Computed values

With HSE06 + SOC, we obtain for conduction electrons in BaZnP<sub>2</sub>O<sub>7</sub> (No. 2) a 300 K Seebeck coefficient when doped to 1e+18 carriers per cubic centimeter of -410 μV K⁻¹, a 300 K Seebeck coefficient when doped to 1e+19 carriers per cubic centimeter of -219 μV K⁻¹ and a 300 K Seebeck coefficient when doped to 1e+20 carriers per cubic centimeter of -72 μV K⁻¹.

Calculations on holes in ZrOS (P213) with r2SCAN + SOC yield a 300 K Seebeck coefficient when doped to 1e+18 carriers per cubic centimeter of 556 μV K⁻¹, a 300 K Seebeck coefficient when doped to 1e+19 carriers per cubic centimeter of 359 μV K⁻¹, a 300 K Seebeck coefficient when doped to 1e+20 carriers per cubic centimeter of 179 μV K⁻¹ and a 300 K Seebeck coefficient when doped to 1e+21 carriers per cubic centimeter of 70 μV K⁻¹.

With HSE06 + SOC, we obtain for conduction electrons in CuPt<sub>2</sub>S<sub>4</sub> (No. 10) a 300 K Seebeck coefficient when doped to 1e+18 carriers per cubic centimeter of -384 μV K⁻¹, a 300 K Seebeck coefficient when doped to 1e+19 carriers per cubic centimeter of -210 μV K⁻¹, a 300 K Seebeck coefficient when doped to 1e+20 carriers per cubic centimeter of -118 μV K⁻¹ and a 300 K Seebeck coefficient when doped to 1e+21 carriers per cubic centimeter of -50 μV K⁻¹.

Calculations on conduction electrons in YCo<sub>3</sub>O<sub>6</sub> (No. 12) with HSE06 + SOC yield a 300 K Seebeck coefficient when doped to 1e+18 carriers per cubic centimeter of -672 μV K⁻¹, a 300 K Seebeck coefficient when doped to 1e+19 carriers per cubic centimeter of -475 μV K⁻¹, a 300 K Seebeck coefficient when doped to 1e+20 carriers per cubic centimeter of -281 μV K⁻¹ and a 300 K Seebeck coefficient when doped to 1e+21 carriers per cubic centimeter of -114 μV K⁻¹.

Calculations on electrons in SrAl2O4 (P63) with HSE06 + SOC yield a 300 K Seebeck coefficient when doped to 1e+18 carriers per cubic centimeter of -384 μV K⁻¹, a 300 K Seebeck coefficient when doped to 1e+19 carriers per cubic centimeter of -196 μV K⁻¹ and a 300 K Seebeck coefficient when doped to 1e+20 carriers per cubic centimeter of -59 μV K⁻¹.

With r2SCAN + SOC, we obtain for hole-type charge carriers in RbAuO<sub>2</sub> (No. 63) a 300 K Seebeck coefficient when doped to 1e+18 carriers per cubic centimeter of 729 μV K⁻¹, a 300 K Seebeck coefficient when doped to 1e+19 carriers per cubic centimeter of 531 μV K⁻¹, a 300 K Seebeck coefficient when doped to 1e+20 carriers per cubic centimeter of 333 μV K⁻¹ and a 300 K Seebeck coefficient when doped to 1e+21 carriers per cubic centimeter of 143 μV K⁻¹.

Calculations on electrons in ZrTe5 (Cm) with HSE06 + SOC yield a 300 K Seebeck coefficient when doped to 1e+18 carriers per cubic centimeter of -358 μV K⁻¹, a 300 K Seebeck coefficient when doped to 1e+19 carriers per cubic centimeter of -216 μV K⁻¹, a 300 K Seebeck coefficient when doped to 1e+20 carriers per cubic centimeter of -114 μV K⁻¹ and a 300 K Seebeck coefficient when doped to 1e+21 carriers per cubic centimeter of -38 μV K⁻¹.

With HSE06 + SOC, we obtain for conduction electrons in Bi<sub>2</sub>Te<sub>2</sub>S (No. 11) a 300 K Seebeck coefficient when doped to 1e+18 carriers per cubic centimeter of -297 μV K⁻¹, a 300 K Seebeck coefficient when doped to 1e+19 carriers per cubic centimeter of -175 μV K⁻¹, a 300 K Seebeck coefficient when doped to 1e+20 carriers per cubic centimeter of -102 μV K⁻¹ and a 300 K Seebeck coefficient when doped to 1e+21 carriers per cubic centimeter of -23 μV K⁻¹.